First-principles data

DFT-r2SCAN predicts that the calcium silver fluoride Ca2AgF6 in P-1 has a conduction-band density-of-states effective mass of 7.5 mₑ, an effective density of states in the conduction band at 300 K of 5.2e+20 cm^-3, a separation between the lowest conduction band and the next one of the same spin of 4.23 eV, an energy of the opposite-spin conduction band minimum above the CBM of 4.19 eV, a mh* of 4.7 mₑ and a DOS effective mass m*_DOS (holes) of 3.2 mₑ.
DFT-r2SCAN predicts that ordered inverse spinel In2MgO4 in P4122 has a Δa/a (%) per 1% ΔV/V of 0.34 and a Δc/c (%) per 1% ΔV/V of 0.32.